We ran r²SCAN on As4BaNi2Sr (Amm2) and found that its magnitude of the Sr quadrupole coupling constant is 3.29 MHz and its max. NQR freq. (Sr) is 0.545 MHz.
When CsHHfTe2 (P2_1/m) is calculated with r2SCAN+rVV10, the magnitude of the Hf quadrupole coupling constant is 1680 MHz, the max. NQR freq. (Hf) is 359 MHz, the Vzz(H) is 0.80 ×10²¹ V/m², the EFG asymmetry (H) is 0.15, the magnitude of the H quadrupole coupling constant is 0.055 MHz and the max. NQR freq. (H) is 0.043 MHz.
We ran r²SCAN on SrMg2AuZn (I4mm) and found that its magnitude of the Mg quadrupole coupling constant is 2.24 MHz, its max. NQR freq. (Mg) is 0.672 MHz, its Vzz(Zn) is -3.87 ×10²¹ V/m², its EFG asymmetry (Zn) is 0.00, its magnitude of the Zn quadrupole coupling constant is 11.4 MHz and its max. NQR freq. (Zn) is 3.43 MHz.
When AlIrO6Pt (P-31c) is calculated with r²SCAN, the magnitude of the O quadrupole coupling constant is 7.03 MHz and the max. NQR freq. (O) is 1.93 MHz.
We ran r²SCAN on Ca2Pd (I4/mcm) and found that its magnitude of the Pd quadrupole coupling constant is 144 MHz and its max. NQR freq. (Pd) is 43.1 MHz.
We ran r2SCAN+rVV10 on Ag2BaCaSb2 (P-3m1) and found that its magnitude of the Sb quadrupole coupling constant is 156 MHz and its max. NQR freq. (Sb) is 46.9 MHz.
We ran r2SCAN+rVV10 on S8TiTl3Y3 (R-3m) and found that its magnitude of the Ti quadrupole coupling constant is 2.38 MHz and its max. NQR freq. (Ti) is 0.511 MHz.
When Cu4HfSc (P4/mmm) is calculated with r²SCAN, the magnitude of the Hf quadrupole coupling constant is 469 MHz and the max. NQR freq. (Hf) is 100 MHz.
We ran r2SCAN+rVV10 on As2LiNaSn (C2/m) and found that its magnitude of the Li quadrupole coupling constant is 0.083 MHz, its max. NQR freq. (Li) is 0.047 MHz, its Vzz(Sn) is 6.17 ×10²¹ V/m² and its EFG asymmetry (Sn) is 0.51.
When Au2BaIn2 (C2/m) is calculated with r²SCAN, the magnitude of the In quadrupole coupling constant is 61.8 MHz and the max. NQR freq. (In) is 10.2 MHz.
We ran r2SCAN+U on Ac2BiNiO6 (C2/m) and found that its magnitude of the Ni quadrupole coupling constant is 8.83 MHz, its max. NQR freq. (Ni) is 4.42 MHz, its Vzz(Ac) is -25.9 ×10²¹ V/m² and its EFG asymmetry (Ac) is 0.93.
We ran r2SCAN+U on SrNiCoF6 (P-31c) and found that its magnitude of the Ni quadrupole coupling constant is 0.728 MHz, its max. NQR freq. (Ni) is 0.364 MHz, its Vzz(Co) is 9.78 ×10²¹ V/m², its EFG asymmetry (Co) is 0.00, its magnitude of the Co quadrupole coupling constant is 99.3 MHz and its max. NQR freq. (Co) is 21.3 MHz.
When Al9GdNi3 (R32) is calculated with r²SCAN, the magnitude of the Ni quadrupole coupling constant is 2.95 MHz and the max. NQR freq. (Ni) is 1.49 MHz.
When B2RhRuSr (I-4m2) is calculated with r²SCAN, the magnitude of the B quadrupole coupling constant is 1.57 MHz and the max. NQR freq. (B) is 0.794 MHz.
We ran r²SCAN on Pd8GeAs2 (C2/m) and found that its magnitude of the As quadrupole coupling constant is 24.3 MHz and its max. NQR freq. (As) is 13.5 MHz.
We ran r2SCAN+U on NbMoO4 (Cmmm) and found that its magnitude of the Mo quadrupole coupling constant is 2.44 MHz and its max. NQR freq. (Mo) is 0.733 MHz.